- spinel cobalt manganite: derived from displacements and Berry phases for the dielectric response (r2SCAN+U) mean infrared-active phonon frequency 330 cm^-1